Calculated properties

* TlSr2GdTe4 [I4/mmm]: r2SCAN volume of the unit cell (Z = 2) 580.0 Å³
* Hf5NbFe4 [P4/mmm]: PET-OMat-S (machine-learned potential) unit cell volume (Z = 1) 163.6 Å³, volume per atom 16.36 Å³
* InGaAl2Sb4 [Cm]: MACE-MPA-0 (machine-learned potential) cell volume (16 atoms) 500.7 Å³
* K3Tl2GaBr6 [C2/m]: r2SCAN+rVV10 unit cell volume (24 atoms) 831.6 Å³
* CoWSi2 [P4/mmm]: r2SCAN unit cell volume (4 atoms) 49.52 Å³
* Cs2LiScI6 [P-3m1]: r2SCAN+rVV10 cell volume (Z = 1) 396.9 Å³
* V2CrBC2 [Cmcm]: PBE cell volume 211.4 Å³, number of atoms in the cell 24
* BaGa2As2 [R-3m]: PET-OMat-S (machine-learned potential) cell volume (hexagonal axes) 404.3 Å³, number of formula units Z 3
* Nb4Se3S5 [Cm]: BEEF-vdW conventional cell volume 526.1 Å³, number of formula units Z 2
* YSn [Cmcm]: r2SCAN cell volume V (16 atoms) 442.4 Å³
* zinc dinitrate [R-3]: r2SCAN+rVV10 unit-cell volume (hexagonal axes) 287.8 Å³, number of atoms in the cell 27, volume per atom 10.66 Å³
* Y2CF2 [P-3m1]: PBEsol cell volume 72.07 Å³, number of atoms in the cell 5, volume per atom 14.41 Å³
* Cu2Hg3SiS6 [P212121]: r2SCAN cell volume V 1047 Å³, number of formula units Z 4
* Mg6ZnIn2 [P-62m]: HSE06 volume of the conventional unit cell (9 atoms) 196.4 Å³, volume per atom 21.83 Å³
* β-gallium monosulfide: PET-OMat-S+D3(BJ) (machine-learned potential) volume of the unit cell 171.7 Å³, number of formula units Z 4, volume per atom 21.46 Å³
* BeCd2Hg3Te6 [P3m1]: PBEsol unit cell volume 387.5 Å³, number of atoms in the cell 12
* Ta2Nb5W5 [C2/m]: r2SCAN cell volume 408.2 Å³, number of atoms in the cell 24, volume per atom 17.01 Å³
* cubic strontium titanium trioxide: PBE cell volume V 61.34 Å³, number of formula units Z 1
* RbCrBr3 [Pm-3m]: PBE volume of the unit cell 150.1 Å³, number of formula units Z 1
* Hf6NiGe2 [P-62m]: MS-PBEl volume of the unit cell 168.2 Å³, number of atoms in the cell 9
* PbFe2TiO6 [R3]: PBEsol unit cell volume (hexagonal axes) 335.7 Å³, number of atoms in the cell 30, volume per atom 11.19 Å³
* wurtzite aluminium arsenide: PET-OMAD-S (machine-learned potential) cell volume V 91.55 Å³, number of formula units Z 2, volume per atom 22.89 Å³
* NiHf2S4 [Fd-3m]: r2SCAN unit cell volume 1064 Å³, number of formula units Z 8
* α-silver gallate: SCAN0 cell volume V (hexagonal axes) 141.2 Å³, number of atoms in the cell 12